{"formula": "DyTa4Hg5", "sg": "Cmmm", "xc": "r2SCAN meta-GGA", "unit-cell volume (Z = 2) [Å³]": 411.0, "volume per atom [Å³]": 20.55}
{"formula": "Sr2TiGeO6", "sg": "Fm-3m", "xc": "HISS", "volume of the unit cell (Z = 4) [Å³]": 447.1}
{"formula": "Ti3VMo4Pd4", "sg": "Pmm2", "xc": "SevenNet-l3i5 (machine-learned potential)", "cell volume [Å³]": 187.6, "number of formula units Z": 1}
{"formula": "tetragonal TlSe", "sg": "I4/mcm", "xc": "r2SCAN meta-GGA", "cell volume V (16 atoms) [Å³]": 470.1}
{"formula": "CaPbSn2O6", "sg": "Amm2", "xc": "MACE-MPA-0 (machine-learned potential)", "cell volume [Å³]": 271.4, "number of formula units Z": 2, "volume per atom [Å³]": 13.57}
{"formula": "Hg3Te2Cl2", "sg": "I213", "xc": "r2SCAN meta-GGA", "unit cell volume [Å³]": 846.2, "number of formula units Z": 4}
{"formula": "thulium orthophosphate", "sg": "I41/amd", "xc": "revTPSS", "unit cell volume (Z = 4) [Å³]": 278.6, "volume per atom [Å³]": 11.61}
{"formula": "LaY2Li3", "sg": "P4/mmm", "xc": "PET-OMat-S (machine-learned potential)", "unit cell volume [Å³]": 162.1, "number of atoms in the cell": 6}
{"formula": "Ga5AlSb6", "sg": "P3m1", "xc": "LAK", "volume of the unit cell [Å³]": 369.0, "number of formula units Z": 1}
{"formula": "Sr5Ag4Al", "sg": "P4/mmm", "xc": "DFT (PBEsol)", "cell volume [Å³]": 287.0, "number of formula units Z": 1}
{"formula": "GeSi3C3Sn", "sg": "Cm", "xc": "PET-OMat-S (machine-learned potential)", "unit cell volume (16 atoms) [Å³]": 224.3}
{"formula": "In4GaB2Sb7", "sg": "Imm2", "xc": "MACE-MPA-0 (machine-learned potential)", "cell volume V [Å³]": 824.1, "number of formula units Z": 2}